Computed values

gadolinium manganese iron chloride Gd4MnFeCl2 (P3m1) / PBE / conventional cell volume (Z = 1): 218.2 Å³
silver iron selenide AgFeSe2 (Pmc2_1) / r2SCAN / conventional cell volume (Z = 2): 192.1 Å³ / volume per atom: 24.01 Å³
HfZrTaW3 (R3m) / r2SCAN / conventional cell volume (hexagonal axes, Z = 3): 336.2 Å³ / volume per atom: 18.68 Å³
lanthanum scandium aluminum nitride LaSc2AlN4 (Pmmm) / r2SCAN+SOC / conventional cell volume (8 atoms): 99.94 Å³
Na2LiPO4 (I-42m) / r2SCAN / conventional cell volume: 194.3 Å³ / number of formula units Z: 2 / volume per atom: 12.14 Å³
Ba3SrCa2Tc2O12 (P-4) / SevenNet-0 (machine-learned potential) / conventional cell volume: 299.4 Å³ / number of formula units Z: 1
WNi6Sn intermetallic (P4/mmm) / BEEF-vdW / conventional cell volume: 101.6 Å³ / number of formula units Z: 1 / volume per atom: 12.70 Å³
BaCe2YbO6 (R3) / r2SCAN / conventional cell volume (hexagonal axes, 30 atoms): 487.5 Å³ / volume per atom: 16.25 Å³
MgAu2Zn2 (I4/mmm) / r2SCAN / conventional cell volume: 174.2 Å³ / number of atoms in the cell: 10
In4GaP2As3 (R3m) / r2SCAN / conventional cell volume (hexagonal axes): 787.4 Å³ / number of formula units Z: 3
strontium nickel oxide Sr4Ni3O9 (P321) / r2SCAN+U / conventional cell volume (48 atoms): 601.4 Å³
OsP4 (C2221) / r2SCAN / conventional cell volume: 312.7 Å³ / number of atoms in the cell: 20